At the MACE-MPA-0+D3(BJ) (machine-learned potential) level, Si3CO8 in No. 12 shows a cell volume V (24 atoms) of 190.1 Å³.
According to PET-OMat-S+D3(BJ) (machine-learned potential), Mg3Zn5O8 in Cm has a cell volume V (32 atoms) of 385.4 Å³.
At the hybrid DFT (HSE06) level, TiNbGaC in P-6m2 shows a cell volume V (8 atoms) of 110.5 Å³.
According to DFT (PBEsol), MgCd3O4 in No. 47 has a cell volume V of 98.02 Å³ and a number of formula units Z of 1.
At the DFT (r2SCAN) level, SrAl2B2O7 in No. 155 shows a cell volume V (hexagonal axes) of 503.0 Å³ and a number of atoms in the cell of 36.
At the BEEF-vdW level, monoclinic hafnium dioxide in No. 14 shows a cell volume V (12 atoms) of 142.3 Å³.
At the r2SCAN+U level, Lu2NiO5 in P42/mbc shows a cell volume V (32 atoms) of 385.3 Å³.
According to PET-OMat-S (machine-learned potential), Pd2Ge in P4/nmm has a cell volume V of 95.33 Å³ and a number of atoms in the cell of 6.
At the hybrid DFT (HSE06) level, K2LiIrCl6 in No. 87 shows a cell volume V (20 atoms) of 476.0 Å³.
At the hybrid DFT (HSE06) level, Ag2CdSiSeS3 in No. 8 shows a cell volume V of 372.6 Å³ and a number of formula units Z of 2.
According to DFT (r2SCAN), Pt5Zn3 in Cmmm has a cell volume V (Z = 2) of 233.2 Å³.
According to PET-OMat-S (machine-learned potential), Cs2KTiF6 in No. 225 has a cell volume V (40 atoms) of 791.6 Å³.